Calculated properties

At the r2SCAN level, CrZn6 (Fm-3m) shows an E above hull of 62 meV atom⁻¹, an atomization energy per atom of 1.75 eV atom⁻¹, a N(E_F) of 0.34 per eV per atom, a Sommerfeld parameter γ from the bare DOS at E_F of 5.67 mJ/(mol K²) and a calculated density of 6.90 g/cm3.